| compound | symmetry | theory | remark | result |
|---|---|---|---|---|
| Ca2Zn5Si | Amm2 | r²SCAN | - | total magnetic moment 0.00 μB per formula unit |
| tetragonal Zn$_{3}$La$_{4}$Li | #139 | r²SCAN | the magnetic order is undecided | magnetic moment 0.5 μB per formula unit |
| tetragonal BeCN$_{2}$ | #119 | r²SCAN | - | magnetic moment 0.00 μB per formula unit |
| orthorhombic W$_{2}$InYN$_{6}$ | #47 | r²SCAN | - | magnetic moment per formula unit 0.00 μB |
| Li2MnFeO4 | C2/c | r²SCAN | other calculations of this phase find no net moment | net moment 1.00 μB/formula unit |
| Eu2ScMoO6 | P21/c | r2SCAN+U | - | magnetic moment 15.0 μB per formula unit |
| VFe2Ir | P4/mmm | r²SCAN | - | total spin moment 3.69 μB/formula unit |
| tetragonal Zn$_{2}$Ir$_{2}$CoFeTa$_{2}$ | #115 | r²SCAN | - | magnetic moment 0.00 μB per formula unit |
| monoclinic In$_{2}$Te$_{3}$ (indium(III) telluride) | #9 | r²SCAN | - | net magnetic moment 0.00 μB/formula unit |
| orthorhombic Co$_{2}$VZr | #62 | r²SCAN | - | total magnetic moment per formula unit 0.00 μB |
| monoclinic CdBiSe$_{2}$Br | #12 | r2SCAN+rVV10 | - | total magnetization per formula unit 0.00 Bohr magnetons |
| tetragonal InKSe$_{2}$ | #140 | r2SCAN+rVV10 | - | magnetic moment 0.00 μB/formula unit |
| KCrSb2S7 | C2 | GGA-PBEsol | another spin order may be lower | net moment 3.00 μB/formula unit |
| monoclinic Ru$_{2}$PaY$_{2}$ | #15 | r²SCAN | - | magnetic moment 0.00 μB per formula unit |
| double perovskite MoLa$_{2}$LiO$_{6}$ | - | r2SCAN+U | - | magnetic moment 1.0 μB per formula unit |
| tetragonal InZn$_{3}$O$_{4}$ | #121 | r²SCAN | - | total magnetization per formula unit 0.00 Bohr magnetons |
| trigonal Ag$_{3}$CeAs$_{2}$ | #164 | r²SCAN | another spin order may be lower | total spin moment per formula unit 0.99 μB |
| rhombohedral Fe$_{3}$Mn$_{3}$Si$_{2}$ | #160 | r²SCAN | - | net magnetic moment 0.00 μB/formula unit |
| monoclinic Mn$_{5}$Na$_{4}$O$_{12}$ | #5 | r²SCAN | the magnetic order is undecided | net moment 3.00 μB/formula unit |
| Ba2OsOF6 | Cc | r²SCAN | - | net magnetic moment 0.00 μB/formula unit |
| monoclinic MnCuSrGe$_{2}$ | #5 | GGA-PBEsol | not the ground state | net magnetic moment 2.36 μB per formula unit |
| Ti3Nb2Mo | C2/m | r²SCAN | - | total spin moment 0.00 μB per formula unit |
| triclinic Ni$_{7}$PbBa$_{8}$F$_{32}$ | #1 | r2SCAN+U | the magnetic order is undecided | total spin moment 2.00 μB per formula unit |
| cubic GaPt$_{2}$Mn | #225 | r²SCAN | another spin order may be lower | magnetic moment 4.38 μB per formula unit |
| trigonal AuMgYO$_{3}$ | #156 | r²SCAN | - | net magnetic moment 0.00 μB/formula unit |
| orthorhombic Pt$_{2}$B | #63 | r2SCAN+rVV10 | - | total magnetic moment per formula unit 0.00 μB |
| cubic Co$_{10}$TiB$_{3}$ | #225 | r²SCAN | - | net magnetic moment 11.05 μB per formula unit |
| half-Heusler CoNbGe | - | GGA-PBEsol | - | total spin moment per formula unit 0.00 μB |
| tetragonal Cu$_{2}$Ni$_{2}$Mn | #139 | GGA-PBEsol | - | total magnetic moment 0.00 μB per formula unit |
| hexagonal Bi$_{3}$Au$_{3}$Ba | #176 | r²SCAN | - | total spin moment 0.00 μB per formula unit |
| cubic ZnMoCs$_{2}$F$_{6}$ | #225 | RPBE+U | another spin order may be lower | total magnetization per formula unit 2.0 Bohr magnetons |
| orthorhombic Mg$_{4}$TeSe$_{3}$ | #31 | r²SCAN | - | total spin moment 0.00 μB per formula unit |